Computed values

crystal, space group, method, result
TaSi2C3, I-4m2, PET-OMAD-S (machine-learned potential), volume of the conventional unit cell 139.2 Å³; number of formula units Z 2; volume per atom 11.60 Å³
MgCu2SbS4, I-42m, vdW-DF3-opt1, unit cell volume 336.1 Å³; number of atoms in the cell 16
Fe3Co2Ni7, Amm2, MEAM (force field), volume of the conventional unit cell (Z = 2) 270.2 Å³
KNa2MgH5, Immm, AM05, conventional cell volume 255.0 Å³; number of formula units Z 2